Calculated properties

According to r2SCAN, Na2BaFeH6 (F-43m) has a magnetic moment of 0.00 μB/atom.

At the PBEsol level, ordered ZnSe0.5Te0.5 (#115) (uniaxial [001] strain of +3%) shows a lowest optical phonon frequency at Γ (imaginary shown as negative) of 61.61 cm^-1, a κl,avg (300 K) of 11.78 W m⁻¹ K⁻¹, a κL perpendicular to c at 300 K of 11.86 W m⁻¹ K⁻¹, a c-axis lattice thermal conductivity at 300 K of 11.61 W m⁻¹ K⁻¹ and a directionally averaged lattice thermal conductivity at 300 K without isotope scattering of 12.23 W m⁻¹ K⁻¹.

According to PBE, Ac2Pt2Sn (#127) has a magnetic moment of 0.00 μB/atom.

At the r2SCAN+rVV10 level, ScHf2Ru3Si3 (Amm2) shows a mass per unit volume of 9.48 g/cm³, an energy relative to the most stable decomposition products of 0 meV per atom, a crystal binding energy relative to isolated atoms of 6.79 eV atom⁻¹ and a D(EF) of 0.25 per eV per atom.